Computed values

At the DFT-PBE level, rock-salt hafnium nitride shows a volume of the conventional unit cell of 93.23 Å³ and a number of atoms in the cell of 8.
According to DFT-HSE06, CuNb₂ (P4/nmm, tetragonal) has a volume of the conventional unit cell (6 atoms) of 96.39 Å³.
According to r2SCAN0+SOC, Al₃In₄As₂Sb₅ (R3m, rhombohedral) has a volume of the conventional unit cell (hexagonal axes, 42 atoms) of 1264 Å³.
At the SevenNet-0 (machine-learned potential) level, Ni₄CdZnO₈ (F4̄3m, cubic) shows a volume of the conventional unit cell of 613.4 Å³ and a number of atoms in the cell of 56.
At the r2SCAN+rVV10 level, InS (P63/mmc) shows a volume of the conventional unit cell (Z = 4) of 211.4 Å³.
At the PET-OMat-S (machine-learned potential) level, Ga₈In₃Cd (P4̄m2, tetragonal) shows a volume of the conventional unit cell (12 atoms) of 265.1 Å³.
At the DFT-PBEsol level, LaPtNiGa (R3m) shows a volume of the conventional unit cell (hexagonal axes) of 230.1 Å³ and a number of formula units Z of 3.
According to PET-OMat-S+D3(BJ) (machine-learned potential), lead zirconate (PbZrO₃) (Cmcm, orthorhombic) has a volume of the conventional unit cell (Z = 8) of 567.2 Å³.
At the SevenNet-0+D3(BJ) (machine-learned potential) level, ZnS₂C₂O₆F₆ (R3̄, rhombohedral) shows a volume of the conventional unit cell (hexagonal axes) of 667.3 Å³ and a number of atoms in the cell of 51.
At the rSCAN level, YNiSb (F-43m) shows a volume of the conventional unit cell (Z = 4) of 252.6 Å³.
According to DFT-r2SCAN, orthorhombic SnTi₃ has a volume of the conventional unit cell of 284.8 Å³ and a number of formula units Z of 4.
At the r2SCAN+rVV10 level, Sn3Bi2Sb6 (R-3m) shows a volume of the conventional unit cell (hexagonal axes, Z = 3) of 1013 Å³.
At the DFT-r2SCAN level, Ga₃ZnCu₁₂ (P4/mmm, tetragonal) shows a volume of the conventional unit cell of 193.3 Å³ and a number of formula units Z of 1.
At the MACE-MPA-0 (machine-learned potential) level, Pt₂Mg₂Ca (I4/mmm, tetragonal) shows a volume of the conventional unit cell (Z = 2) of 208.6 Å³.
At the DFT-PBEsol level, Sn₂VO₆ (C2/m, monoclinic) shows a volume of the conventional unit cell (Z = 2) of 212.5 Å³.
At the DFT-PBE level, boron antimonide (BSb) (F4̄3m, cubic) shows a volume of the conventional unit cell of 146.6 Å³ and a number of formula units Z of 4.
At the r2SCAN+rVV10 level, InSc₇N₈ (Cmmm, orthorhombic) shows a volume of the conventional unit cell (32 atoms) of 366.8 Å³.
At the r2SCAN+U level, WTl₂O₆ (P321, trigonal) shows a volume of the conventional unit cell (27 atoms) of 359.1 Å³.
According to DFT (LDA), TiP (P63/mmc) has a volume of the conventional unit cell (Z = 2) of 60.17 Å³.
According to DFT-PBEsol, Tl₂MgCaBr₃Cl₃ (P1, triclinic) (remark: doubtful: the cells may differ in a second way, such as a distortion that only some of them made, so their differences needn't come from the stated change) has a volume of the conventional unit cell (Z = 1) of 281.5 Å³.
According to GFN1-xTB (tight binding), In2GaP3 (P3m1) has a volume of the conventional unit cell of 299.3 Å³ and a number of formula units Z of 2.
According to r2SCAN+rVV10, WSnTiO₇ (P2₁, monoclinic) has a volume of the conventional unit cell (40 atoms) of 456.0 Å³ and a volume per atom of 11.40 Å³.
At the SCAN+rVV10 level, lucabindiite (KAs₄O₆Cl) shows a volume of the conventional unit cell of 208.1 Å³, a number of atoms in the cell of 12 and a volume per atom of 17.34 Å³.
According to DFT-r2SCAN, LaPb2 (I41/amd) has a volume of the conventional unit cell (Z = 8) of 747.4 Å³.